WCo2Al (P4/mmm) by EAM (force field) -> volume of the unit cell (Z = 1) 55.02 Å³
Mg4As2N (Fmmm, No. 69) by PET-OMAD-S (machine-learned potential) -> cell volume V 472.1 Å³, number of atoms in the cell 28
IrPtP (F-43m, No. 216) by r²SCAN -> unit cell volume (Z = 4) 177.1 Å³
AgCu3Ti4O12 (Im-3) by r²SCAN -> cell volume (Z = 2) 401.6 Å³, volume per atom 10.04 Å³
Zn5S3SeTe (R3m) by Stillinger-Weber (force field) -> unit cell volume (hexagonal axes, 30 atoms) 670.0 Å³
La2Br2Cl3 (C2/m, No. 12) by r2SCAN+rVV10 -> unit cell volume 376.6 Å³, number of atoms in the cell 14, volume per atom 26.90 Å³
NbNi4Ga3 (P4/mmm) by PBE -> unit-cell volume 104.3 Å³, number of formula units Z 1, volume per atom 13.04 Å³
Ca7Sb3O2 (I4/mmm, No. 139) by HISS -> unit cell volume 583.5 Å³, number of atoms in the cell 24